Task: estimate the r2SCAN meta-GGA result for the VNi2/Si(001) metal-semiconductor junction.
Answer: interface energy -0.09 J/m²